Computed values

HSE06 predicts that MgSiO₃ in P-1, triclinic has a calculated least direct gap of 5.79 eV. Measurements on MgSiO3 (enstatite, Pbca) find a band gap of 8.8 eV (300 K, normal-incidence specular reflectance).
HSE06 predicts that C6H6S6 in P21/c has a calculated least direct gap of 3.34 eV and a calculated band gap with spin-orbit coupling of 3.34 eV.
HSE06 predicts that the lithium calcium osmium oxide Li₃Ca₂OsO₆ in C2/m, monoclinic has a calculated least direct gap of 2.99 eV.
r2SCAN predicts that Ba4ZrN4 in P-1 has a calculated least direct gap of 1.30 eV.
r2SCAN gives ZnIn₂GeN₄ in I-42m, tetragonal a calculated least direct gap of 0.77 eV.
r2SCAN gives α-K₃NiO₂ a calculated least direct gap of 0.87 eV.
CAM-B3LYP predicts that Tl₃AsSe₃ in R3m, rhombohedral (structure relaxed with r2SCAN+rVV10) has a calculated least direct gap of 3.43 eV. As measured, it has a band gap of 1.3 eV.
HSE06 gives BaZnPF in P4/nmm, tetragonal a calculated least direct gap of 1.23 eV and a calculated band gap with spin-orbit coupling of 1.19 eV.
HSE06 gives NaSi₃As₃ in Pbam, orthorhombic a calculated least direct gap of 2.04 eV.
r²SCAN0 predicts that cubanite (CuFe₂S₃) has a calculated least direct gap of 2.90 eV.
HSE06 predicts that NiC₂N₂H₄S₄ in P2₁/c, monoclinic has a calculated least direct gap of 3.23 eV and a calculated band gap with spin-orbit coupling of 3.21 eV.
HISS predicts that cubic AlSb (structure relaxed with r2SCAN+rVV10) has a calculated least direct gap of 2.73 eV. Experimentally, it has a smallest direct gap of 2.3 eV (zincblende, 295 K, critical point E0, electroreflectance).
HSE06 gives Li₂Y₂Sn₂Mo₉O₂₄ in R3m, rhombohedral a calculated least direct gap of 1.97 eV.
r²SCAN+U gives Cu3As4O6F6 in I23 a calculated least direct gap of 2.75 eV.
r²SCAN+U predicts that the titanium tungsten oxide TiW₂O₆ in P3m1, trigonal has a calculated least direct gap of 1.17 eV.
HSE06 predicts that Tl2Y2ZrSe6 in C2/m has a calculated least direct gap of 2.13 eV, a calculated band gap with spin-orbit coupling of 1.46 eV and a calculated least direct gap with spin-orbit coupling of 2.05 eV.